Simulation summary

Formula; Space group; Method; Result
VSbO5; No. 11; r²SCAN+rVV10; "vertical energy spacing from the valence band edge to the next band below 0.00 eV; smallest splitting between the lowest and next conduction bands near the conduction band minimum 0.01 eV; minimum VB1–VB2 splitting over states near the VBM 0.00 eV; avg. intralayer electron eff. mass 3.63 mₑ"
LaAgTiO4; No. 129; r²SCAN; "vertical energy spacing from the valence band edge to the next band below 0.00 eV; smallest splitting between the lowest and next conduction bands near the conduction band minimum 0.67 eV; minimum VB1–VB2 splitting over states near the VBM 0.00 eV"
CaTiN2; No. 59; r²SCAN; "vertical energy spacing from the valence band edge to the next band below 0.10 eV; smallest splitting between the lowest and next conduction bands near the conduction band minimum 1.72 eV; minimum VB1–VB2 splitting over states near the VBM 0.03 eV; max(⟨me*⟩, ⟨mh*⟩) 0.65 mₑ"
La2Cd3Sn3O12; No. 1; r²SCAN; "vertical energy spacing from the valence band edge to the next band below 0.42 eV; smallest splitting between the lowest and next conduction bands near the conduction band minimum 2.73 eV; minimum VB1–VB2 splitting over states near the VBM 0.28 eV; absolute CBM offset between spin channels 0.00 eV; depth of the highest opposite-spin valence state below the valence band maximum 0.00 eV"
Li4FeSb2; P4/nmm; r²SCAN; "vertical energy spacing from the valence band edge to the next band below 0.34 eV; smallest splitting between the lowest and next conduction bands near the conduction band minimum 0.22 eV; minimum VB1–VB2 splitting over states near the VBM 0.05 eV; absolute CBM offset between spin channels 0.00 eV; depth of the highest opposite-spin valence state below the valence band maximum 0.00 eV"
K5Te3; No. 87; r²SCAN+rVV10; "vertical energy spacing from the valence band edge to the next band below 0.21 eV; smallest splitting between the lowest and next conduction bands near the conduction band minimum 3.37 eV; minimum VB1–VB2 splitting over states near the VBM 0.00 eV; max(⟨me*⟩, ⟨mh*⟩) 4.28 mₑ; e–h directional contrast 4.7"
Mg3Ga4Se4S5; No. 164; r²SCAN+rVV10; "vertical energy spacing from the valence band edge to the next band below 0.00 eV; smallest splitting between the lowest and next conduction bands near the conduction band minimum 0.08 eV; minimum VB1–VB2 splitting over states near the VBM 0.00 eV; avg. intralayer electron eff. mass 0.15 mₑ"
rock salt CuCl; -; r²SCAN+rVV10; "vertical energy spacing from the valence band edge to the next band below 0.00 eV; minimum VB1–VB2 splitting over states near the VBM 0.00 eV; absolute CBM offset between spin channels 0.00 eV; depth of the highest opposite-spin valence state below the valence band maximum 0.00 eV"